Cu2MgSiTe4 (#5) by r2SCAN+rVV10 -> total spin moment 0.00 μB/formula unit
LaFe2Si2C (#139) by DFT-PBEsol -> total magnetization 0.00 μB per formula unit
LaFeSiH (#123) by DFT-r2SCAN -> net moment per formula unit 0.00 μB
RbCo2Se2 (I4/mmm) by MS-PBEl (remark: doubtful: it relaxed to a cell whose proportions differ from the given one's by over 8%; other calculations of this phase find no net moment) -> net magnetic moment 4.72 μB/formula unit
RbLi2Bi (Pmmn) by r2SCAN+rVV10 -> magnetic moment 0.00 μB/formula unit
La2TiFeO6 (P4/mmm) by revTPSS (remark: doubtful) -> magnetic moment per formula unit 0.18 μB
Cu2VO3(PO4) (Cm) by DFT-r2SCAN -> total magnetic moment 0.00 μB per formula unit
YAl4B (#191) by DFT-PBE -> total spin moment 0.00 μB per formula unit